Within r2SCAN+SOC, HfRh4In2Si (P4/mmm, tetragonal) is found to have a unit cell volume of 125.1 Å³, a number of atoms in the cell of 8 and a volume per atom of 15.63 Å³.

Within N12, HfPdAl2 (P4/mmm, tetragonal) is found to have a unit cell volume (4 atoms) of 64.61 Å³.

LiBa3SbO6 (R-3c, rhombohedral) was studied in DFT-r2SCAN, where its unit cell volume (hexagonal axes) equals 1065 Å³ and its number of atoms in the cell equals 66.

FeTi2S2Se2 (C2/m, monoclinic) was studied in DFT-PBEsol, where its unit cell volume (Z = 2) equals 218.2 Å³.

RbF2 (I4/mmm, tetragonal) was studied in DFT-HSE06, where its unit cell volume equals 269.6 Å³, its number of atoms in the cell equals 12 and its volume per atom equals 22.47 Å³.

SeCl2 (P212121, orthorhombic) was studied in r2SCAN+D4, where its unit cell volume equals 347.8 Å³ and its number of formula units Z equals 4.

Within DFT-PBE, MoReAl2 (P4mm, tetragonal) is found to have a unit cell volume (4 atoms) of 59.52 Å³.

Ge3Si5 (Cm, monoclinic) was studied in DFT-r2SCAN, where its unit cell volume equals 336.8 Å³ and its number of formula units Z equals 2.

Ti4Ta3N8 (P-1, triclinic) was studied in DFT-r2SCAN, where its unit cell volume equals 155.7 Å³ and its number of atoms in the cell equals 15.

Within DFT-HSE06, Be3As2 (I-42d, tetragonal) is found to have a unit cell volume of 292.8 Å³ and a number of formula units Z of 4.

Within DFT-PBE, RuNiGeSi (Pm) is found to have a unit cell volume of 109.4 Å³, a number of atoms in the cell of 8 and a volume per atom of 13.67 Å³.

Within SevenNet-l3i5 (machine-learned potential), anatase-type SnO2 is found to have a unit cell volume of 170.5 Å³, a number of atoms in the cell of 12 and a volume per atom of 14.21 Å³.

Within r2SCAN+rVV10, Y6GeTe3S2 (C2/m) is found to have a unit cell volume (Z = 2) of 614.6 Å³.

Within DFT-PBEsol, Th2Au (I4/mcm, tetragonal) is found to have a unit cell volume (Z = 4) of 321.1 Å³.

Within DFT (LDA), ZnVN2 (R-3m, rhombohedral) is found to have a unit cell volume (hexagonal axes, 12 atoms) of 107.2 Å³ and a volume per atom of 8.931 Å³.

Fe11Co3Pd2 (Pm-3m) was studied in DFT-r2SCAN, where its unit cell volume equals 195.2 Å³ and its number of atoms in the cell equals 16.